Calculated properties

Q: What does r²SCAN+U shifted to the HSE06 gap give for LiW₆CCl₁₈ (P1, No. 1)?
A: The refractive index n for 589 nm light polarised at 51° to the c axis is 2.31, the principal refractive index at 589 nm (30° from a) is 2.33 and the refractive index n for 589 nm light polarised at 45° to the c axis is 2.43.

Q: What does r²SCAN+rVV10 shifted to the HSE06 gap give for BiGaTe (Cm, No. 8)?
A: The refractive index n for 589 nm light polarised at 8° to the c axis is 3.82, the refractive index for 589 nm light polarised parallel to the b-axis is 3.88 and the refractive index nearly perpendicular to (100) at a wavelength of 589 nm is 4.30.

Task: estimate the r²SCAN shifted to the HSE06 gap result for BaCu2O2 (I41/amd).
Answer: ordinary refractive index at 589 nm 2.39 and refractive index n in the crystallographic c direction at λ = 589 nm 2.34

Q: What does r²SCAN shifted to the HSE06 gap give for trimagnesium diarsenate (Mg₃(AsO₄)₂) (Cmce, No. 64)?
A: The n (E ∥ a, λ = 589 nm) is 1.76, the refractive index for 589 nm light polarised parallel to the b-axis is 1.74 and the refractive index n in the crystallographic c direction at λ = 589 nm is 1.74.

Q: What does r²SCAN+rVV10 shifted to the HSE06 gap give for C₂₄H₃₂N₂O₄ (P1̄, No. 2)?
A: The principal refractive index at 589 nm (30° from a) is 1.71, the refractive index for 589 nm light polarised at an angle of 20° to the b-axis is 1.80 and the refractive index n for 589 nm light polarised at 39° to the c axis is 3.11.

Task: estimate the r²SCAN+U shifted to the HSE06 gap result for brandtite Ca₂Mn(AsO₄)₂·2H₂O.
Answer: refractive index n for 589 nm light polarised at 3° to the c axis 1.73, refractive index for 589 nm light polarised parallel to the b-axis 1.73 and refractive index nearly perpendicular to (100) at a wavelength of 589 nm 1.75
As measured, it has a refractive index of 1.711 (brandtite, at 589 nm, single value).

Q: What does r²SCAN+rVV10 shifted to the HSE06 gap give for Cs₂SiSe₂S (C2/m, No. 12)?
A: The refractive index for 589 nm light polarised parallel to the b-axis is 1.93, the refractive index n for 589 nm light polarised at 56° to the c axis is 2.07 and the principal refractive index at 589 nm (21° from a) is 2.10.

Q: What does r²SCAN+rVV10 shifted to the HSE06 gap give for C6H9BrN4O (P-1)?
A: The index of refraction for 589 nm light polarized perpendicular to the bc-plane is 1.55, the refractive index n for 589 nm light polarised at 45° to the c axis is 1.83 and the refractive index for 589 nm light polarised at an angle of 23° to the b-axis is 1.92.

Q: What does r²SCAN+rVV10 shifted to the HSE06 gap give for Tl₂CuPaSe₄ (P2/m, No. 10)?
A: The refractive index nearly perpendicular to (100) at a wavelength of 589 nm is 3.37, the refractive index for 589 nm light polarised parallel to the b-axis is 3.17 and the refractive index n for 589 nm light polarised at 6° to the c axis is 3.58.

Q: What does r²SCAN+rVV10 shifted to the HSE06 gap give for LiMnP2S6 (C2)?
A: The refractive index at 589 nm for light polarized nearly perpendicular to the ab plane is 2.54, the refractive index for 589 nm light polarised parallel to the b-axis is 3.06 and the principal refractive index at 589 nm (3° from a) is 3.38.

Q: What does r²SCAN+rVV10 shifted to the HSE06 gap give for Tl₂Ag₂PuSe₄ (C2/m, No. 12)?
A: The principal refractive index at 589 nm (32° from a) is 2.80, the refractive index for 589 nm light polarised at an angle of 32° to the b-axis is 2.92 and the refractive index at 589 nm for light polarized nearly perpendicular to the ab plane is 3.00.

Task: estimate the r²SCAN shifted to the HSE06 gap result for barium indium oxide (Ba₂In₂O₅) (C2/c, No. 15).
Answer: refractive index for 589 nm light polarised parallel to the b-axis 2.08, principal refractive index at 589 nm (49° from a) 2.10 and refractive index n for 589 nm light polarised at 26° to the c axis 2.16

Q: What does r²SCAN shifted to the HSE06 gap give for Zn₃Ti₂O₇ (Cmc2₁, No. 36)?
A: The n (E ∥ a, λ = 589 nm) is 2.32, the refractive index for 589 nm light polarised parallel to the b-axis is 2.33 and the refractive index n in the crystallographic c direction at λ = 589 nm is 2.34.

Task: estimate the r²SCAN+rVV10 shifted to the HSE06 gap result for C₃₂H₃₀CoN₂O₁₀ (P1̄, No. 2).
Answer: refractive index for 589 nm light polarised at an angle of 34° to the b-axis 1.60, principal refractive index at 589 nm (24° from a) 1.67 and refractive index n for 589 nm light polarised at 20° to the c axis 1.76

Q: What does r²SCAN+rVV10 shifted to the HSE06 gap give for YInS₂ (R3m, No. 160)?
A: The ordinary refractive index at 589 nm is 3.11 and the refractive index n in the crystallographic c direction at λ = 589 nm is 3.26.

Task: estimate the r²SCAN shifted to the HSE06 gap result for TlBa2BiO6 (C2/m).
Answer: refractive index for 589 nm light polarised parallel to the b-axis 2.33, principal refractive index at 589 nm (46° from a) 2.38 and refractive index n for 589 nm light polarised at 10° to the c axis 2.41